Mg₂Y₃La (space group #123); r²SCAN; volume of the conventional unit cell 182.3 Å³; number of atoms in the cell 6
Re₆Cs₄S₁₃ (space group #15); r2SCAN+rVV10; unit-cell volume (92 atoms) 2288 Å³
NiFeLa₄O₈ (space group #12); PBEsol; unit-cell volume (Z = 2) 372.3 Å³; volume per atom 13.30 Å³
CuThSbSe (space group #14); r²SCAN; unit-cell volume (Z = 4) 376.0 Å³